First-principles data

Within r²SCAN+U+rVV10, KCuPuBr6 (C2/c) is found to have a field gradient Vzz (K) of -0.51 ×10²¹ V/m², a field gradient's asymmetry (K) of 0.95, a quadrupole coupling size (K) of 0.746 MHz, a highest NQR line (K) of 0.425 MHz, a field gradient Vzz (Cu) of 3.96 ×10²¹ V/m² and a field gradient's asymmetry (Cu) of 0.21.
Within DFT-r2SCAN, Sc$_6$Ge$_2$SiTe$_3$ (C2/m) is found to have a field gradient Vzz (Si) of -0.11 ×10²¹ V/m² and a field gradient's asymmetry (Si) of 0.97.
PtGeAs (P21/c) was studied in DFT-r2SCAN, where its field gradient Vzz (Ge) equals 13.2 ×10²¹ V/m², its field gradient's asymmetry (Ge) equals 0.86, its quadrupole coupling size (Ge) equals 62.7 MHz, its highest NQR line (Ge) equals 9.80 MHz, its field gradient Vzz (As) equals 5.93 ×10²¹ V/m² and its field gradient's asymmetry (As) equals 0.71.
Within r²SCAN+rVV10, C$_{16}$H$_{22}$Br$_2$N$_2$ (P$\bar{1}$) is found to have a field gradient Vzz (N) of -1.69 ×10²¹ V/m², a field gradient's asymmetry (N) of 0.26, a quadrupole coupling size (N) of 0.837 MHz, a highest NQR line (N) of 0.683 MHz, a field gradient Vzz (Br) of 2.95 ×10²¹ V/m² and a field gradient's asymmetry (Br) of 0.51.
Within r²SCAN+U+rVV10, C4H14N2O10Te2V2 (P-1) is found to have a field gradient Vzz (N) of 2.05 ×10²¹ V/m², a field gradient's asymmetry (N) of 0.41, a quadrupole coupling size (N) of 1.01 MHz, a highest NQR line (N) of 0.865 MHz, a field gradient Vzz (V) of -2.29 ×10²¹ V/m² and a field gradient's asymmetry (V) of 0.75.
Within DFT-r2SCAN, Hf$_3$Ti$_3$NiSb$_2$ (P$\bar{6}$2m) is found to have a field gradient Vzz (Sb) of -1.69 ×10²¹ V/m², a field gradient's asymmetry (Sb) of 0.16, a quadrupole coupling size (Sb) of 22.2 MHz and a highest NQR line (Sb) of 6.61 MHz.
Within r²SCAN+U, CaFe$_4$(PO$_4$)$_4$ (P1) is found to have a field gradient Vzz (Ca) of 5.42 ×10²¹ V/m², a field gradient's asymmetry (Ca) of 0.57, a quadrupole coupling size (Ca) of 5.35 MHz and a highest NQR line (Ca) of 1.11 MHz.
Zr$_7$Ru$_3$ (P6$_3$mc) was studied in DFT-r2SCAN, where its field gradient Vzz (Ru) equals 13.2 ×10²¹ V/m², its field gradient's asymmetry (Ru) equals 0.80, its quadrupole coupling size (Ru) equals 147 MHz and its highest NQR line (Ru) equals 40.2 MHz.